Simulation summary

With r2SCAN with HSE06 band edges, we obtain for a vacant oxygen site (VO) in rhombohedral Ba3 Na1 O6 Ta1 (R3̄c) (remark: further charges may be stable) an emission FWHM at room temperature for hole capture in charge state +1 of 0.55 eV.
With r2SCAN+rVV10 with HSE06 band edges, we obtain for Nb on Th's site in ThNBr (P4/nmm) an emission FWHM at room temperature for hole capture in charge state 0 of 0.43 eV.
Calculations on an aluminum substitutional on hafnium (AlHf) in monoclinic F1 Hf1 K1 S2 (P2₁/m) with r2SCAN with HSE06 band edges (remark: further charges may be stable) yield a full width at half maximum of the emission band at room temperature for electron capture at charge 0 of 0.53 eV.
Calculations on a nitrogen-on-zinc antisite defect (NZn) in tetragonal Ga1 N4 P1 Zn2 (I4̄) (at (0, 0, 0), Wyckoff 2a) with r2SCAN with HSE06 band edges (remark: further charges may be stable) yield a full width at half maximum of the emission band at room temperature for electron capture at charge +1 of 0.58 eV.
With hybrid DFT (HSE06), we obtain for a zirconium substitutional on magnesium (ZrMg) in rock salt MgO an emission FWHM at room temperature for hole capture in charge state +1 of 0.79 eV.
With r2SCAN+rVV10 with HSE06 band edges, we obtain for a vacant molybdenum site (VMo) in hexagonal Mo1 Te2 (P6̄m2) (2h site at (1/3, 2/3, 0.32)) (remark: further charges may be stable) an emission FWHM at room temperature for hole capture in charge state -1 of 0.17 eV.
Calculations on a chromium substitutional on indium (CrIn) in orthorhombic Ca3 In1 P3 (Pnma) with r2SCAN with HSE06 band edges yield a full width at half maximum of the emission band at room temperature for electron capture at charge 0 of 0.34 eV.
With r2SCAN with HSE06 band edges, we obtain for a vacant yttrium site (VY) in orthorhombic Ba1 O4 Y2 (Pnma) (4c (0.07, 0.25, 0.39)) (remark: further charges may be stable) a full width at half maximum of the emission band at room temperature for electron capture at charge -2 of 0.59 eV.
With r2SCAN with HSE06 band edges, we obtain for a zinc substitutional on copper (ZnCu) in monoclinic Cu3 K1 Te2 (C2/m) (lattice site 4i, frac. coords [0.09, 0, 0.41]) an emission FWHM at room temperature for hole capture in charge state 0 of 0.26 eV.
Calculations on a vacant oxygen site (VO) in Ruddlesden-Popper Ba₂ZrO₄ (crystallographic site 4e, x/a = 0, y/b = 0, z/c = 0.16) with r2SCAN with HSE06 band edges (remark: further charges may be stable) yield an emission FWHM at room temperature for hole capture in charge state +1 of 0.53 eV.
With r2SCAN with HSE06 band edges, we obtain for Ge on Sb's site in Sr3Ga3SbSi2O14 (P321) (remark: further charges may be stable) a full width at half maximum of the emission band at room temperature for electron capture at charge 0 of 0.78 eV.
With hybrid DFT (HSE06), we obtain for nickel at an interstitial site (Niᵢ) in tetragonal ZrO₂ (remark: further charges may be stable) an emission FWHM at room temperature for hole capture in charge state +1 of 0.74 eV.
Calculations on a vacant oxygen site (VO) in tetragonal Ca1 O6 Sr2 W1 (I4/m) (crystallographic site 4e, x/a = 0, y/b = 0, z/c = 0.27) with r2SCAN with HSE06 band edges (remark: further charges may be stable; The perfect crystal gains by a distortion that a defect or a carrier set off in another calculation, so it is probably unstable at 0 K, and these numbers are for the undistorted form) yield an emission FWHM at room temperature for hole capture in charge state +1 of 0.67 eV.
With r2SCAN+rVV10 with HSE06 band edges, we obtain for Cl on S's site in beta-GeS2 (P21/c) (site 4e at 0.22 0.04 0.38) an emission FWHM at room temperature for hole capture in charge state 0 of 0.57 eV.
With r2SCAN with HSE06 band edges, we obtain for a chlorine substitutional on oxygen (ClO) in triclinic Hf3 Lu4 O12 (P1̄) (lattice site 2i, frac. coords [0.41, 0.58, 0.18]) (remark: further charges may be stable) an emission FWHM at room temperature for hole capture in charge state 0 of 0.68 eV.
With r2SCAN with HSE06 band edges, we obtain for a vacant boron site (VB) in orthorhombic B5 Lu3 O12 (Pmna) (lattice site 8i, frac. coords [0.2, 0.47, 0.85]) (remark: further charges may be stable) a full width at half maximum of the emission band at room temperature for electron capture at charge -2 of 0.68 eV.